Computed values

Task: estimate the HSE06 result for Cl on O's site in Cu2O in Pn-3m (remark: the host may rearrange around Cl_O(-1); shallow levels aren't counted).
Answer: lowest stable charge state -1 e

Q: What does r²SCAN give for Cu2 Mg8 Ni1 in #12?
A: The ΔE$_f$ is -0.02 eV atom⁻¹.

Task: estimate the r²SCAN result for LiSc3Ru2 in P4/mmm.
Answer: Ru quadrupolar coupling constant C$_Q$ (absolute value) 51.0 MHz and highest zero-field quadrupole resonance frequency of the Ru nuclei 15.3 MHz

Task: estimate the r2SCAN+rVV10 result for a (11$\bar{2}$0)-oriented surface of Ba3 Gd1 In1 S6 in #167 (terminated by 2 Ba, with 2 S beneath, from the bulk band edges).
Answer: CBM depth below vacuum 1.48 eV

Q: What does PBEsol give for Ni2 Si4 Ti1 V1 in #123?
A: The bulk modulus B is 179 GPa.

Task: estimate the optB88-vdW result for L12 AgCu$_3$.
Answer: atomic volume 13.8 Å3/atom

Task: estimate the r²SCAN result for MgPd2Au6 in P42/mnm.
Answer: interband part of Im ε(ω) at a photon energy of 0.5 eV 141, interband part of Im ε(ω) at a photon energy of 0.75 eV 54, interband part of Im ε(ω) at a photon energy of 1 eV 22, interband part of Im ε(ω) at a photon energy of 1.25 eV 11, interband part of Im ε(ω) at a photon energy of 1.5 eV 9.5 and interband part of Im ε(ω) at a photon energy of 2 eV 12

Q: What does r²SCAN give for the C$_\text{Si}$–Na$_\text{i}$ center in alpha-quartz SiO$_2$ in #154 (remark: the host may rearrange around C_Si–Na_i(-1); C_Si–Na_i can rearrange into a lower defect; the host may rearrange around Na_i(-1))?
A: The binding energy of the complex (> 0 is attractive) for C$_\text{Si}^{0}$ + Na$_\text{i}^{1-}$ ⇌ (C$_\text{Si}$-Na$_\text{i}$)$^{1-}$ is 2.19 eV.